Simulation summary

1. Pb6Bi3IBr2 [C2/m]: GGA-PBEsol unit cell volume (Z = 2) 821.1 Å³
2. Ca2Fe4B4ON [No. 65]: GGA-PBEsol cell volume 248.3 Å³, number of atoms in the cell 24, volume per atom 10.35 Å³
3. KSnFI2 [No. 11]: SevenNet-0+D3(BJ) (machine-learned potential) (remark: doubtful: it relaxed to a cell whose proportions differ from the given one's by over 8%) unit cell volume 318.6 Å³, number of formula units Z 2, volume per atom 31.86 Å³
4. CdGaSbSe [No. 160]: SevenNet-l3i5 (machine-learned potential) cell volume (hexagonal axes, 12 atoms) 358.4 Å³
5. mercury gallium telluride [No. 82]: GGA-PBE unit cell volume (14 atoms) 471.6 Å³
6. β-platinum(IV) oxide [No. 58]: GGA-PBEsol unit cell volume 63.91 Å³, number of formula units Z 2, volume per atom 10.65 Å³
7. TiV3B4 [No. 8]: GGA-PBEsol (remark: doubtful: it relaxed to a cell whose proportions differ from the given one's by over 8%) unit cell volume (16 atoms) 147.1 Å³
8. Hf2Zr2CN3 [No. 166]: LAK cell volume V (hexagonal axes, 24 atoms) 296.0 Å³
9. NaLiS [No. 129]: r2SCAN meta-GGA unit cell volume (Z = 2) 104.5 Å³
10. PbGe2Si7 [No. 160]: PET-OMat-S (machine-learned potential) conventional cell volume (hexagonal axes, 30 atoms) 683.2 Å³
11. Ba2ICl3 [No. 8]: rVV10 unit cell volume 834.6 Å³, number of formula units Z 4
12. AuInSe2 [No. 166]: DFT-LDA conventional cell volume (hexagonal axes, Z = 3) 322.3 Å³